Calculated properties

Crystal  Symmetry  Theory  Calculated SOC-corrected band gap [eV]
Ge2Te2S  Cmc2_1  DFT-HSE06  0.00